Computed values

CaCd2In [Cmcm, no. 63]
functional: r²SCAN
width of hyperbolic range: 0.00 eV
mean interband ε2 from 800 to 2500 nm: 25

Ba2PdIn3 [Cm, no. 8]
functional: r²SCAN
width of hyperbolic range: 0.00 eV
mean interband ε2 from 800 to 2500 nm: 38

NiGa [C2/m, no. 12]
functional: r²SCAN
width of hyperbolic range: 0.00 eV
mean interband ε2 from 800 to 2500 nm: 34

MgMoRh6 [P4/mmm, no. 123]
functional: r²SCAN
width of hyperbolic range: 0.00 eV
mean interband ε2 from 800 to 2500 nm: 65